{"compound": "Rb₄HgBr₇", "space_group": "C2/m", "method": "r²SCAN+rVV10", "free-carrier plasma frequency [eV]": 1.77, "RMS Fermi velocity [×10⁵ m/s]": 9.86, "electrical resistivity times electron MFP [×10⁻¹⁶ Ω m²]": 153, "lowest plasma frequency ωp [eV]": 0.01, "largest intraband plasma frequency [eV]": 3.07, "resistivity × MFP along the best axis [×10⁻¹⁶ Ω m²]": 51.0}
{"compound": "Sr₂AgIn₃Ga₄", "space_group": "P4̄m2", "method": "DFT (r2SCAN)", "free-carrier plasma frequency [eV]": 4.18, "RMS Fermi velocity [×10⁵ m/s]": 7.42, "electrical resistivity times electron MFP [×10⁻¹⁶ Ω m²]": 22.1, "lowest plasma frequency ωp [eV]": 2.59, "largest intraband plasma frequency [eV]": 4.78, "resistivity × MFP along the best axis [×10⁻¹⁶ Ω m²]": 17.4}
{"compound": "Hf₄SnC₂Sb", "space_group": "P6̄m2", "method": "DFT (r2SCAN)", "free-carrier plasma frequency [eV]": 4.84, "RMS Fermi velocity [×10⁵ m/s]": 5.83, "electrical resistivity times electron MFP [×10⁻¹⁶ Ω m²]": 13.1, "lowest plasma frequency ωp [eV]": 2.83, "largest intraband plasma frequency [eV]": 5.59, "resistivity × MFP along the best axis [×10⁻¹⁶ Ω m²]": 9.92}
{"compound": "MoAl3", "space_group": "C2/m", "method": "DFT (r2SCAN)", "free-carrier plasma frequency [eV]": 0.43, "RMS Fermi velocity [×10⁵ m/s]": 2.26, "electrical resistivity times electron MFP [×10⁻¹⁶ Ω m²]": 691, "lowest plasma frequency ωp [eV]": 0.30, "largest intraband plasma frequency [eV]": 0.51, "resistivity × MFP along the best axis [×10⁻¹⁶ Ω m²]": 561}
{"compound": "YZr11", "space_group": "P6/mmm", "method": "DFT (r2SCAN)", "free-carrier plasma frequency [eV]": 2.64, "RMS Fermi velocity [×10⁵ m/s]": 2.54, "electrical resistivity times electron MFP [×10⁻¹⁶ Ω m²]": 19.8, "lowest plasma frequency ωp [eV]": 2.58, "largest intraband plasma frequency [eV]": 2.67, "resistivity × MFP along the best axis [×10⁻¹⁶ Ω m²]": 19.2}
{"compound": "Y4MgTe5", "space_group": "I4/m", "method": "r²SCAN+rVV10", "free-carrier plasma frequency [eV]": 3.52, "RMS Fermi velocity [×10⁵ m/s]": 5.14, "electrical resistivity times electron MFP [×10⁻¹⁶ Ω m²]": 22.4, "lowest plasma frequency ωp [eV]": 2.95, "largest intraband plasma frequency [eV]": 4.43, "resistivity × MFP along the best axis [×10⁻¹⁶ Ω m²]": 15.4}
{"compound": "CaScMg6", "space_group": "P4/mmm", "method": "DFT (r2SCAN)", "free-carrier plasma frequency [eV]": 4.31, "RMS Fermi velocity [×10⁵ m/s]": 5.09, "electrical resistivity times electron MFP [×10⁻¹⁶ Ω m²]": 14.6, "lowest plasma frequency ωp [eV]": 4.23, "largest intraband plasma frequency [eV]": 4.35, "resistivity × MFP along the best axis [×10⁻¹⁶ Ω m²]": 14.4}
{"compound": "Pd₂AgZn₅", "space_group": "I4/mmm", "method": "DFT (r2SCAN)", "free-carrier plasma frequency [eV]": 8.08, "RMS Fermi velocity [×10⁵ m/s]": 11.3, "electrical resistivity times electron MFP [×10⁻¹⁶ Ω m²]": 8.72, "lowest plasma frequency ωp [eV]": 7.98, "largest intraband plasma frequency [eV]": 8.13, "resistivity × MFP along the best axis [×10⁻¹⁶ Ω m²]": 8.49}